Computed values

AuAgLa3 [Cmcm] by DFT (r2SCAN) => N(EF) including spin-orbit coupling 0.86 per eV per atom
V2NpK3Se6 [C2/m] by r2SCAN+rVV10 => N(EF) including spin-orbit coupling 0.60 per eV per atom
Sn5SbSe4 [I4/m] by r2SCAN+rVV10 => N(EF) including spin-orbit coupling 0.31 per eV per atom
Sn2NiSc8 [C2/m] by DFT (r2SCAN) => N(EF) including spin-orbit coupling 0.86 per eV per atom
IrZr3Sc3Te2 [P-62m] by DFT (r2SCAN) => N(EF) including spin-orbit coupling 0.70 per eV per atom
Sr5BiNi2O10 [I4/mmm] by DFT (r2SCAN) => N(EF) including spin-orbit coupling 0.07 per eV per atom
BiLa4As2Te [P2/m] by r2SCAN+rVV10 => N(EF) including spin-orbit coupling 0.31 per eV per atom
Ir4PuB4 [P42/n] by DFT (r2SCAN) => N(EF) including spin-orbit coupling 0.37 per eV per atom
Pt4Y3Si4 [Immm] by DFT (r2SCAN) => N(EF) including spin-orbit coupling 0.31 per eV per atom, E_coh (SOC) 5.83 eV atom⁻¹
OsRuGd2P2O2 [P-4m2] by DFT (r2SCAN) => N(EF) including spin-orbit coupling 0.21 per eV per atom
MoRhPt3 [Cm] by DFT (r2SCAN) => N(EF) including spin-orbit coupling 0.76 per eV per atom
AlIrNiY2 [Imm2] by DFT (r2SCAN) => N(EF) including spin-orbit coupling 0.73 per eV per atom, E_coh (SOC) 5.30 eV atom⁻¹
Bi5HfY3 [P63/mcm] by r2SCAN+rVV10 => N(EF) including spin-orbit coupling 0.35 per eV per atom
CaAgBi [P-62m] by r2SCAN+rVV10 => N(EF) including spin-orbit coupling 0.01 per eV per atom
Zn6Au6Mg [P6/mmm] by DFT (r2SCAN) => N(EF) including spin-orbit coupling 0.27 per eV per atom
AuSbTeO6 [P-31c] by DFT (r2SCAN) => N(EF) including spin-orbit coupling 0.17 per eV per atom
W5As4 [I4/m] by DFT (r2SCAN) => N(EF) including spin-orbit coupling 0.36 per eV per atom
SnY3N [Cmcm] by DFT (r2SCAN) => N(EF) including spin-orbit coupling 0.55 per eV per atom
Ga2PdHf [Cmcm] by DFT (r2SCAN) => N(EF) including spin-orbit coupling 0.43 per eV per atom
ScTe4 [P4/mcc] by r2SCAN+rVV10 => N(EF) including spin-orbit coupling 0.38 per eV per atom
Hg2SnI2 [Cmmm] by r2SCAN+rVV10 => N(EF) including spin-orbit coupling 0.08 per eV per atom
Ni12MnHf3 [P4/mmm] by DFT (r2SCAN) => N(EF) including spin-orbit coupling 0.28 per eV per atom, E_coh (SOC) 5.15 eV atom⁻¹
SrAg4Au [F-43m] by DFT (r2SCAN) => N(EF) including spin-orbit coupling 0.38 per eV per atom
TlLiCs2Br5 [Cmc21] by r2SCAN+rVV10 => N(EF) including spin-orbit coupling 0.09 per eV per atom
Zn4Au2Hf3 [C2/m] by DFT (r2SCAN) => N(EF) including spin-orbit coupling 0.61 per eV per atom
BiPd2Y [Pmmn] by DFT (r2SCAN) => N(EF) including spin-orbit coupling 0.17 per eV per atom
BiY3P2 [P-3m1] by r2SCAN+rVV10 => N(EF) including spin-orbit coupling 0.25 per eV per atom
BaPt4In [F-43m] by DFT (r2SCAN) => N(EF) including spin-orbit coupling 0.33 per eV per atom
Zn3SrSb3 [R-3] by r2SCAN+rVV10 => N(EF) including spin-orbit coupling 0.30 per eV per atom
Zn2Pt8As [P4/mmm] by DFT (r2SCAN) => N(EF) including spin-orbit coupling 0.75 per eV per atom
CoTi8Sb2 [C2/m] by DFT (r2SCAN) => N(EF) including spin-orbit coupling 0.64 per eV per atom
In6Ir4Sr [I-42m] by DFT (r2SCAN) => N(EF) including spin-orbit coupling 0.74 per eV per atom